Within r2SCAN meta-GGA, CuYGeH in P-6m2, No. 187 is found to have an E_f of -0.60 eV/atom.

Within r2SCAN meta-GGA, 2H-aluminum phosphide is found to have an E_f of -0.74 eV/atom. In the lab, AlP (cubic, F-43m) shows a formation enthalpy of -164.4 kJ/mol, or -0.8519 eV/atom (298 K).

Within r2SCAN meta-GGA, Y4Ba3O9 in R-3c, No. 167 is found to have an E_f of -3.48 eV/atom.

IrBe3 in Pm-3m was studied in r2SCAN meta-GGA, where its E_f equals -0.37 eV/atom.